Computed values

Task: estimate the r2SCAN result for LaN [F-43m].
Answer: number of 5d electrons per lanthanum atom in filled states 1.7, centre of gravity of the occupied La 5d states with respect to the top of the valence band -1.89 eV, number of 4f electrons per lanthanum atom in filled states 0.2, centre of gravity of the occupied La 4f states with respect to the top of the valence band -1.09 eV, number of 2p electrons per nitrogen atom in filled states 3.9 and centre of gravity of the occupied N 2p states with respect to the top of the valence band -1.16 eV

Task: estimate the r2SCAN+rVV10 with HSE06 band edges result for 6H SiC(0001)B on Pnma BaI2(001).
Answer: Ev(SiC) - Ev(BaI2) 0.559 eV and Ec(SiC) - Ec(BaI2) -0.424 eV

Q: What does r2SCAN+rVV10 give for MgAsSe3 [R-3]?
A: The second-order elastic constant C15 is 3.3 GPa.

Task: estimate the HSE06 result for iron replacing silicon in a-O0.4545Si0.3636N0.1818 (mean over sites) (remark: this method failed its lab check in oxides; a learned potential made the glass; HSE06 spreads holes too much in silica).
Answer: acceptor ionization energy (0/-) 0.97 eV, E_CBM - E(0/-) 4.48 eV, E(-/2-) - E_VBM 4.33 eV and E_CBM - E(-/2-) 1.12 eV

Q: What does r2SCAN give for FeCo47Si23B [P1]?
A: The maximum on-site magnetic moment is 2.73 μB, the volume magnetization μ0M is 0.62 T, the unsigned degree of spin polarisation at EF is 33 % and the ferromagnetic stabilization energy relative to the lowest competing magnetic order is 6 meV per magnetic atom.

Task: estimate the rSCAN result for Ti5Al11 [Pmm2] (remark: doubtful: it includes the strain energy of another functional's geometry).
Answer: formation enthalpy -0.20 eV per atom

Task: estimate the HSE06+D3 result for ordered GaTe0.375Se0.625 [Cm].
Answer: calculated minimum direct band gap 1.450 eV

Q: What does r2SCAN give for TaMoIr6 [P4/mmm]?
A: The ρλ along the worst axis is 11.4 ×10⁻¹⁶ Ω m².

Q: What does r2SCAN give for Gd4Si2O7Se3 [I4_1/amd]?
A: The net magnetic moment μ is 0.00 μB/atom.

Q: What does r2SCAN give for MgCuAuAl [F-43m]?
A: The formation enthalpy is -0.35 eV per atom.

Q: What does rev-vdW-DF2 give for GaSeCl [Pmmn]?
A: The calculated minimum direct band gap is 0.533 eV.

Q: What does r2SCAN give for BaBi2O6 [P-31m]?
A: The mh* (Fröhlich model) is 4.1 m_0 and the electron effective mass in the Fröhlich model is 0.47 m_0.

Task: estimate the r2SCAN+rVV10 result for a-Zn0.54In0.22Sn0.19Ga0.05O1.325 (remark: a learned potential made the glass).
Answer: average Born effective charge of Ga 2.96 e, average Born effective charge of In 3.22 e, average Born effective charge of O -2.09 e, average Born effective charge of Sn 3.93 e and average Born effective charge of Zn 2.15 e

Task: estimate the SOGGA result for ZrAgAl [P-6m2].
Answer: minimum optical phonon frequency ω_min at the Γ point (imaginary modes negative) 109.5 cm-1

Q: What does r2SCAN+rVV10 give for a-Ge40S21Se39 (remark: a learned potential made the glass)?
A: The harmonic specific heat at 100 K is 0.237 J/(g K), the harmonic specific heat at 150 K is 0.292 J/(g K), the harmonic specific heat at 200 K is 0.322 J/(g K), the harmonic specific heat at 250 K is 0.338 J/(g K), the harmonic specific heat at 300 K is 0.348 J/(g K) and the harmonic specific heat at 400 K is 0.359 J/(g K).

Task: estimate the r2SCAN result for WPd6Cu [P4/mmm].
Answer: partial DOS of W 5d states at EF per eV and W atom 0.75, partial DOS of Pd 4d states at EF per eV and Pd atom 0.33 and partial DOS of Cu 3d states at EF per eV and Cu atom 0.35

Q: What does r2SCAN+rVV10 give for PtCOCl2 [P4_2/m] (remark: elastically unstable)?
A: The second-order elastic constant C11 is 28.3 GPa, the second-order elastic constant C12 is 4.1 GPa, the second-order elastic constant C13 is 5.3 GPa, the second-order elastic constant C33 is 18.2 GPa, the second-order elastic constant C44 is -2.8 GPa and the second-order elastic constant C66 is 7.2 GPa.

Q: What does r2SCAN+D3(BJ)-ATM give for SiBiTe3 [R-3] (remark: doubtful)?
A: The average ε∞ is 12.85 and the isotropically averaged refractive index n(λ → ∞) is 3.584.

Q: What does r2SCAN+rVV10 give for C5H9O4PS [Pna2_1]?
A: The n-type DOS effective mass is 5.5 m_0, the effective density of states for electrons at T = 300 K is 3.2e+20 per cm³, the spacing of the two lowest CBs is 0.00 eV, the hole effective mass is 14 m_0, the hole DOS effective mass is 12 m_0 and the hole effective density of states (Nv) at 300 K is 1e+21 per cm³.

Q: What does r2SCAN give for Sr3Cu2Sc2O5Se2 [I4/mmm]?
A: The distance between the nearest scandium and oxygen atoms is 1.97 Å, the distance between the nearest copper and selenium atoms is 2.51 Å and the distance between the nearest strontium and oxygen atoms is 2.54 Å.

Q: What does r2SCAN+rVV10 give for Fm-3m Pd(100) on Cmcm SnSe(010)?
A: The shortest interatomic distance across the interface is 2.50 Å and the interfacial dipole is 1.26 eV.

Q: What does r2SCAN give for Y4NS2 [R-3m]?
A: The mean Bader charge on yttrium atoms is 1.41 e, the mean Bader charge on nitrogen atoms is -2.05 e and the mean Bader charge on sulfur atoms is -1.59 e.

Task: estimate the r2SCAN result for Ti2VSn [P4/mmm].
Answer: distance between nearest titanium atoms 2.70 Å, distance between the nearest titanium and vanadium atoms 2.76 Å and distance between the nearest titanium and tin atoms 2.91 Å

Task: estimate the r2SCAN+U result for CoPdTeO6 [P-31c].
Answer: volume per atom 11.1 Å3/atom